Calculated properties

1. Cu2BeSnS4 (space group I-42m): r²SCAN Fröhlich α for holes 0.36, electron polaron coupling constant α 0.19